First-principles data

- Mg5Ni3O8 (space group R-3m): r²SCAN+U rms displacement at 298 K (Mg, c) 0.064 Å, rms displacement at 298 K (Mg, perpendicular to c) 0.063 Å, rms displacement at 298 K (Ni, c) 0.058 Å, rms displacement at 298 K (Ni, perpendicular to c) 0.059 Å, rms displacement at 298 K (O, c) 0.064 Å, rms displacement at 298 K (O, perpendicular to c) 0.064 Å
- AlCuMg2Se4 (space group I-42m): DFT-r2SCAN rms displacement at 298 K (Se, c) 0.104 Å, rms displacement at 298 K (Se, perpendicular to c) 0.105 Å
- La3NOSe2 (space group C2/m): DFT-r2SCAN rms displacement at 298 K (La, a) 0.084 Å, rms displacement at 298 K (La, b) 0.078 Å, rms displacement at 298 K (La, c) 0.084 Å, rms displacement at 298 K (O, a) 0.089 Å, rms displacement at 298 K (O, b) 0.092 Å, rms displacement at 298 K (O, c) 0.097 Å
- Gd5Y3O12 (space group I212121): DFT-r2SCAN rms displacement at 298 K (O, a) 0.077 Å, rms displacement at 298 K (O, b) 0.077 Å, rms displacement at 298 K (O, c) 0.077 Å
- AgCa (space group Cmcm): DFT-r2SCAN rms displacement at 298 K (Ca, a) 0.123 Å, rms displacement at 298 K (Ca, b) 0.120 Å, rms displacement at 298 K (Ca, c) 0.128 Å, rms displacement at 298 K (Ag, a) 0.147 Å, rms displacement at 298 K (Ag, b) 0.125 Å, rms displacement at 298 K (Ag, c) 0.113 Å
- FeScSi (space group Pnma): DFT-r2SCAN rms displacement at 298 K (Si, a) 0.071 Å, rms displacement at 298 K (Si, b) 0.070 Å, rms displacement at 298 K (Si, c) 0.080 Å
- MnNiO6Te (space group P4_2nm): r²SCAN+U rms displacement at 298 K (O, c) 0.061 Å, rms displacement at 298 K (O, perpendicular to c) 0.075 Å
- ThTa2O7 (space group C2/m): DFT-r2SCAN rms displacement at 298 K (Th, a) 0.078 Å, rms displacement at 298 K (Th, b) 0.059 Å, rms displacement at 298 K (Th, c) 0.062 Å, rms displacement at 298 K (Ta, a) 0.060 Å, rms displacement at 298 K (Ta, b) 0.057 Å, rms displacement at 298 K (Ta, c) 0.055 Å